crystal, space group, functional, remark, thermoelectric power of the undoped crystal at 600 K [μV/K], thermoelectric power of the undoped crystal at 900 K [μV/K]
MgSnSb2, "I-42d, #122", r2SCAN with spin–orbit coupling, "The undoped crystal's own electrons and holes change the coefficient by 10 μV/K or more up to 10¹⁹ per cm³ at 900 K, and the second set's often at heavier doping and lower temperature too. Those values hang on the gap, and on giving electrons and holes the same relaxation time. r2SCAN usually makes a gap too narrow. HSE06 gives these bands a gap of 0.85 eV", -229, -120